Calculated properties

We ran DFT-r2SCAN on ScTi on amorphous ZrO2 (remark: a learned potential made the glass) and found that its Φm of the separated electrode is 3.259 eV and its work of separation with slabs frozen at the interface geometry is 4.751 J/m2.
We ran DFT-r2SCAN on CdNb on amorphous Al2O3 (remark: a learned potential made the glass) and found that its Φm of the separated electrode is 3.87 eV and its work of separation with slabs frozen at the interface geometry is 0.635 J/m2.